Computed values

Crystal	Symmetry	System	Method	Remark	Result	observed
cubic V-Rh-Ga compound V$_{6}$RhGa	No. 200	-	DFT-r2SCAN	-	B$_{0}$ 209 GPa	-
tetragonal La-Ru-Al compound LaRuAl$_{5}$	No. 123	-	DFT-r2SCAN	metallic, and in good metals electrons carry most of the heat	B/G ratio 1.36; P-wave velocity V$_{P}$ 6.25 km/s; transverse speed of sound 3.81 km/s; v$_{m}$ 4.21 km/s; characteristic Debye temperature Θ 465 K; κ$_{min}$ 1.1 W m⁻¹ K⁻¹	-
trigonal Ga$_{3}$Al$_{2}$BAs$_{6}$	No. 156	-	DFT-HSE06	-	lowest q = 0 optical phonon frequency ν$_{opt}$ (minus sign if imaginary) 43.60 1/cm	-
chalcopyrite CuBSe2	I-42d	-	ensemble Monte Carlo (on r²SCAN's valleys corrected by HSE06)	-	(v$_{peak}$ − v$_{d}$(2E_peak))/v$_{peak}$ for electrons 11 %; electron peak velocity v$_{peak}$ 1.12 10⁷ cm/s; electric field to reach 90% of the maximum electron drift velocity 21 kV/cm; electron mobility parallel to the electric field (Monte Carlo) 860 cm2/V·s; mean electron energy ⟨E⟩ (F = 100 kV/cm) 0.273 eV; mean electron velocity over the first 50 nm of travel (E = 100 kV/cm) 1.40 10⁷ cm/s	-
1M-K$_{3}$Co(CN)$_{6}$	-	-	DFT-r2SCAN	-	convex hull distance ΔE$_{hull}$ 49 meV atom⁻¹; atomisation energy per atom 5.34 eV atom⁻¹; crystallographic density D$_{x}$ 1.92 g/cm^3	density 1.878 g/cm³ (298 K)
monoclinic C$_{8}$H$_{5}$F	No. 4	-	r²SCAN+rVV10	-	n(C 2p) per atom summed over filled states 2.8; carbon 2p band centre (filled states only, valence band top at zero) -4.38 eV; n(H 1s) per atom summed over filled states 0.7; hydrogen 1s band centre (filled states only, valence band top at zero) -6.14 eV; n(F 2p) per atom summed over filled states 5.3; fluorine 2p band centre (filled states only, valence band top at zero) -5.79 eV	-
trigonal In$_{3}$AlNAs$_{3}$	No. 156	-	SevenNet-0 (machine-learned potential)	-	average volume per atom 24.4 Å3/atom	-
(201)-oriented orthorhombic PrNHCl surface	No. 62	-	r²SCAN+rVV10	-	specific surface energy 0.53 J/m^2	-
monoclinic GaGeS$_{3}$	No. 12	-	r²SCAN+rVV10	-	electron effective mass m$_{n}$* (density of states) 0.69 m_e; effective DOS N$_{c}$ (T = 300 K) 1.5e+19 cm^-3; energy separation between the two lowest conduction bands 0.56 eV; hole eff. mass 0.86 m_e; hole DOS effective mass 1.4 m_e; effective density of states in the valence band at 300 K 4.1e+19 cm^-3	-
C54-titanium disilicide	-	-	revTPSS	-	C33 438 GPa; C44 73.6 GPa; C66 128 GPa	-
tetragonal ordered Hg$_{0.25}$Zn$_{0.75}$Te	No. 121	temperature: 300	r²SCAN+rVV10	-	max. principal κ$_{L}$ (300 K, BTE, r2SCAN) 2.95 W m⁻¹ K⁻¹; direction-averaged phonon thermal conductivity of the isotopically pure crystal at 300 K from the Boltzmann transport equation with r2SCAN 2.86 W m⁻¹ K⁻¹; proportion of heat-carrying phonon scattering due to four-phonon interactions in an r2SCAN BTE calculation at 300 K 23.1 %; mean free path above which phonons carry half of the heat at 300 K (Boltzmann transport, r²SCAN) 62.0 nm; κ$_{L}$ along a at 300 K (BTE, r2SCAN) 2.95 W m⁻¹ K⁻¹; lattice contribution to the thermal conductivity along b at 300 K (Boltzmann transport, r2SCAN meta-GGA) 2.95 W m⁻¹ K⁻¹	-
monoclinic Ca$_{3}$Pa$_{2}$MgP$_{6}$ (calcium protactinium magnesium phosphide)	No. 12	-	DFT-HSE06	-	computed VBM–CBM gap 1.47 eV	-
hexagonal V-Ir-Co compound VIrCo	No. 194	(0001) plane strained biaxially by -1.5%	DFT-HSE06	-	computed VBM–CBM gap 0.00 eV	-
triclinic Re$_{3}$Se$_{4}$Cl	No. 2	-	r²SCAN+rVV10	-	G-modulus 22.6 GPa; Young's modulus of elasticity 56.1 GPa; Poisson's coefficient ν 0.24; crystallographic density D$_{x}$ 8.49 g/cm^3; bulk modulus B 30.4 GPa; A$_{U}$ 3.2	-
orthorhombic In$_{3}$GaAl$_{2}$As$_{6}$ (indium gallium aluminum arsenide)	No. 21	-	MS0	-	conduction-band effective mass 0.06 m_e	-
monoclinic PbNb(PO$_{4}$)$_{2}$	No. 12	-	r²SCAN shifted to the HSE06 gap	-	static index of refraction (electronic only) 1.85; electronic dielectric constant 3.42; refractive index at a wavelength of 589 nm 1.90; long-wavelength Δn 0.078; optical anisotropy Δn (589 nm) 0.077; direct absorption edge (α = 1 μm⁻¹) 2.90 eV	-